Computed values

- SrLa₄Co₂ (space group P-1, triclinic): r2SCAN meta-GGA average volume of strontium atoms by Bader partitioning 39.7 Å^3, average volume of lanthanum atoms by Bader partitioning 39.4 Å^3, average volume of cobalt atoms by Bader partitioning 21.6 Å^3
- Mg₃CdTe₄(001) surface (space group P-4m2, tetragonal), terminated by half a plane of Cd over Te, from the bulk band edges: r2SCAN+rVV10 surface ionisation energy 5.82 eV
- RbMnZrF7 (space group Cmcm): r2SCAN+U computed electronic band gap 4.80 eV
- Bi5Ru2O12 (space group C2/m): r2SCAN meta-GGA single-crystal elastic constant C11 197 GPa, single-crystal elastic constant C12 76.3 GPa, single-crystal elastic constant C13 85.6 GPa, single-crystal elastic constant C22 224 GPa, single-crystal elastic constant C23 93.1 GPa, single-crystal elastic constant C33 181 GPa
- HfTi₂Ni₄As₄ (space group Pm, monoclinic): r2SCAN meta-GGA average volume of hafnium atoms by Bader partitioning 13.1 Å^3, average volume of titanium atoms by Bader partitioning 10.2 Å^3, average volume of nickel atoms by Bader partitioning 12.6 Å^3, average volume of arsenic atoms by Bader partitioning 19.9 Å^3
- Fm-3m NaCl(100) on Fm-3m Li2O(111), fit 2: r2SCAN+rVV10 with HSE06 band edges valence band lineup (NaCl measured from Li₂O) -2.38 eV, conduction band lineup (NaCl measured from Li₂O) -2.36 eV
- Ba3(AsO4)2 (space group R-3m): r2SCAN meta-GGA sum of the elastic compliance constants s11 and s12 at 0 K 7.51 1/TPa, elastic compliance S13 at 0 K -2.43 1/TPa, elastic compliance S33 at 0 K 8.09 1/TPa
- KGe₂N₃ (space group Cmc2₁, orthorhombic): r2SCAN meta-GGA K 3p electron count per atom (filled states) 6.0, centroid of the occupied K 3p PDOS (E_VBM = 0) -12.59 eV, Ge 4s electron count per atom (filled states) 0.8, centroid of the occupied Ge 4s PDOS (E_VBM = 0) -10.36 eV, Ge 4p electron count per atom (filled states) 1.3, centroid of the occupied Ge 4p PDOS (E_VBM = 0) -4.63 eV